Computed values

- Zr₂SSe₃ [C2/m]: rVV10 unit-cell volume 610.2 Å³, number of formula units Z 4
- Ge₂Sc₂Te₅ [P3m1]: vdW-DF-cx unit-cell volume 510.5 Å³, number of formula units Z 2
- GaBiS2 [C2/c]: r2SCAN meta-GGA volume of the unit cell (Z = 4) 362.7 Å³
- Ag₂Cd₃P₄O₁₄ [P1̄]: r2SCAN meta-GGA unit cell volume (23 atoms) 285.9 Å³
- TaCs₂Cl₆ [Fm3̄m]: RPBE unit cell volume 1314 Å³, number of formula units Z 4, volume per atom 36.50 Å³
- Cd₃Mg₂Ge₅P₁₀ [I4̄]: HSE06 hybrid DFT cell volume V 1782 Å³, number of formula units Z 4, volume per atom 22.28 Å³
- NbTa₂CN₂ [Pm]: PET-OMat-S (machine-learned potential) volume of the unit cell 71.01 Å³, number of atoms in the cell 6
- Si₂CO₂ [P2₁]: r2SCAN+rVV10 volume of the conventional unit cell 928.8 Å³, number of atoms in the cell 80
- MnTe₂ [I4₁/amd]: r2SCAN meta-GGA unit cell volume (12 atoms) 338.6 Å³, volume per atom 28.22 Å³
- ZnPdLaSi₂ [I4̄m2]: WC cell volume (10 atoms) 178.0 Å³
- Ni₂Cu₁₂Li₂Te₁₅ [Pm]: DFT (PBEsol) unit cell volume 677.4 Å³, number of formula units Z 1, volume per atom 21.85 Å³
- Al2PSb [P-4m2]: r2SCAN+rVV10 unit cell volume 98.07 Å³, number of formula units Z 1
- Hf2S2SeTe [P3m1]: rev-vdW-DF2 volume of the unit cell 146.9 Å³, number of formula units Z 1
- Al₃AgNi₂ [P2/m]: PET-OMat-S (machine-learned potential) conventional cell volume (Z = 1) 80.64 Å³
- AlInN₂ [R3m]: DFT (PBE) volume of the unit cell (hexagonal axes) 318.6 Å³, number of formula units Z 6
- Sn2Cd3Te5 [R-3m]: PET-OMat-S (machine-learned potential) conventional cell volume (hexagonal axes, 30 atoms) 910.8 Å³, volume per atom 30.36 Å³
- Ca₂N [R3̄m]: r2SCAN0 conventional cell volume (hexagonal axes, Z = 3) 216.7 Å³, volume per atom 24.08 Å³
- NpAcN₂I [P2₁/m]: r2SCAN+rVV10 unit cell volume 252.4 Å³, number of formula units Z 2
- Ge₆S₅Se [P3̄m1]: MACE-MPA-0 (machine-learned potential) volume of the unit cell (12 atoms) 248.2 Å³
- Zn₄O₃Te [I4̄2m]: HSE06 hybrid DFT unit cell volume 241.9 Å³, number of atoms in the cell 16
- AlCuSi₂P₄ [I4̄]: r2SCAN+rVV10 cell volume (16 atoms) 293.4 Å³
- SnY₂Se₄ [C2/m]: MACE-MPA-0 (machine-learned potential) cell volume (Z = 2) 422.0 Å³
- Gd₄LiH₃Br₈ [Pm]: r2SCAN meta-GGA volume of the unit cell (Z = 1) 376.5 Å³
- Hg3Zn5S6Te2 [P3m1]: r2SCAN meta-GGA cell volume V 385.6 Å³, number of formula units Z 1
- NaScF4 [I41/a]: r2SCAN meta-GGA volume of the conventional unit cell (24 atoms) 281.5 Å³, volume per atom 11.73 Å³
- CdMg₄SSe₄ [Imm2]: PET-OMAD-S (machine-learned potential) volume of the unit cell 515.8 Å³, number of formula units Z 2
- Sn₃GaTi₂ [Pm]: DFT (PBEsol) unit cell volume 115.3 Å³, number of formula units Z 1
- CrNbWN₃ [Imm2]: DFT (PBEsol) unit cell volume 116.8 Å³, number of formula units Z 2
- VIrMn [P63/mmc]: HSE06 hybrid DFT unit cell volume (Z = 2) 74.18 Å³
- rocksalt GeTe: DFT (PBEsol) volume of the unit cell (Z = 4) 206.2 Å³
- PuCuRb₂Br₆ [C2/m]: r2SCAN+rVV10 conventional cell volume 656.4 Å³, number of atoms in the cell 20
- ScHS [P6̄m2]: HSEsol volume of the conventional unit cell (Z = 1) 36.06 Å³